First-principles data

compound & space group & functional & remark & result \\
\hline
CuIn2Se3Br & P1 & GGA-PBE & - & cell volume V 206.1 Å³; number of formula units Z 1; volume per atom 29.44 Å³ \\
KErCoS₃ & No. 63 & GGA-PBE & - & cell volume V (24 atoms) 579.4 Å³ \\
MgCdSe₂ & No. 115 & GGA-PBEsol & - & cell volume V 108.6 Å³; number of formula units Z 1 \\
CoNiZnSn & No. 216 & r²SCAN & doubtful & cell volume V (16 atoms) 217.3 Å³; volume per atom 13.58 Å³ \\
Nb₃Ru₂Al & No. 123 & DFT-LDA & - & cell volume V 93.65 Å³; number of formula units Z 1 \\
Ag2InAlSe4 & I-4 & GGA-PBEsol & - & cell volume V 410.5 Å³; number of formula units Z 2 \\
Zn₄SeTe₃ & No. 121 & PET-OMAD-S (machine-learned potential) & - & cell volume V 424.2 Å³; number of formula units Z 2 \\
Ti₂NbMoC₄ & No. 10 & GGA-PBE & - & cell volume V 83.72 Å³; number of formula units Z 1 \\